{"formula": "barium nickel oxide (Ba2Ni2O5)", "sg": "I4_1/amd, no. 141", "xc": "r2SCAN", "current spin polarization along the optimal direction [%]": 0.0, "largest altermagnetic splitting between spin-up and spin-down bands [eV]": 0.00, "avg. altermagnetic splitting ΔE_avg [eV]": 0.000}
{"formula": "lithium strontium manganese nitride (Li2SrMn2N2)", "sg": "I4_1/amd, no. 141", "xc": "r2SCAN", "current spin polarization along the optimal direction [%]": 0.0, "largest altermagnetic splitting between spin-up and spin-down bands [eV]": 0.00, "avg. altermagnetic splitting ΔE_avg [eV]": 0.000, "energy of the lowest non-altermagnetic order relative to the lowest altermagnetic order [meV per magnetic atom]": -82.3}
{"formula": "Rb2TcNCl5", "sg": "Pnma, no. 62", "xc": "r²SCAN+rVV10", "current spin polarization along the optimal direction [%]": 0.0, "largest altermagnetic splitting between spin-up and spin-down bands [eV]": 0.00, "avg. altermagnetic splitting ΔE_avg [eV]": 0.000, "energy of the lowest non-altermagnetic order relative to the lowest altermagnetic order [meV per magnetic atom]": -2.6}
{"formula": "calcium manganese germanide (CaMnGe)", "sg": "P4/nmm, no. 129", "xc": "r2SCAN", "current spin polarization along the optimal direction [%]": 0.0, "largest altermagnetic splitting between spin-up and spin-down bands [eV]": 0.00, "avg. altermagnetic splitting ΔE_avg [eV]": 0.000}
{"formula": "intermetallic Lu2Fe2Ga11", "sg": "P4/mmm, no. 123", "xc": "r2SCAN", "current spin polarization along the optimal direction [%]": 0.0, "largest altermagnetic splitting between spin-up and spin-down bands [eV]": 0.00, "avg. altermagnetic splitting ΔE_avg [eV]": 0.000, "energy of the lowest non-altermagnetic order relative to the lowest altermagnetic order [meV per magnetic atom]": -16.2}
{"formula": "zinc manganese fluoride (ZnMnF4)", "sg": "P2_1/c, no. 14", "xc": "r²SCAN+U", "current spin polarization along the optimal direction [%]": 0.0, "largest altermagnetic splitting between spin-up and spin-down bands [eV]": 0.00, "avg. altermagnetic splitting ΔE_avg [eV]": 0.000, "energy of the lowest non-altermagnetic order relative to the lowest altermagnetic order [meV per magnetic atom]": -0.4}
{"formula": "Ba4NiSbO8", "sg": "Cmmm, no. 65", "xc": "r²SCAN+U", "current spin polarization along the optimal direction [%]": 0.0, "largest altermagnetic splitting between spin-up and spin-down bands [eV]": 0.00, "avg. altermagnetic splitting ΔE_avg [eV]": 0.000}
{"formula": "RbRu2O5(OH)", "sg": "Imm2, no. 44", "xc": "r²SCAN+rVV10", "current spin polarization along the optimal direction [%]": 0.0, "largest altermagnetic splitting between spin-up and spin-down bands [eV]": 0.17, "avg. altermagnetic splitting ΔE_avg [eV]": 0.019, "energy of the lowest non-altermagnetic order relative to the lowest altermagnetic order [meV per magnetic atom]": 59.4}
{"formula": "potassium hexachlorotantalate(IV) (K2TaCl6)", "sg": "I4/mmm, no. 139", "xc": "r²SCAN+rVV10", "current spin polarization along the optimal direction [%]": 0.0, "largest altermagnetic splitting between spin-up and spin-down bands [eV]": 0.00, "avg. altermagnetic splitting ΔE_avg [eV]": 0.000}
{"formula": "FeGeVO5", "sg": "C2/c", "xc": "r²SCAN+U", "current spin polarization along the optimal direction [%]": 0.0, "largest altermagnetic splitting between spin-up and spin-down bands [eV]": 0.00, "avg. altermagnetic splitting ΔE_avg [eV]": 0.000, "energy of the lowest non-altermagnetic order relative to the lowest altermagnetic order [meV per magnetic atom]": -1.0}
{"formula": "calcium lutetium ruthenium oxide (Ca2LuRuO6)", "sg": "P4_2/n, no. 86", "xc": "r2SCAN", "current spin polarization along the optimal direction [%]": 0.0, "largest altermagnetic splitting between spin-up and spin-down bands [eV]": 0.00, "avg. altermagnetic splitting ΔE_avg [eV]": 0.000, "energy of the lowest non-altermagnetic order relative to the lowest altermagnetic order [meV per magnetic atom]": -0.5}
{"formula": "lithium iron ruthenium oxide (Li2Fe3RuO8)", "sg": "P6_3mc, no. 186", "xc": "r²SCAN+U", "current spin polarization along the optimal direction [%]": 0.0, "largest altermagnetic splitting between spin-up and spin-down bands [eV]": 0.00, "avg. altermagnetic splitting ΔE_avg [eV]": 0.000, "energy of the lowest non-altermagnetic order relative to the lowest altermagnetic order [meV per magnetic atom]": -28.1}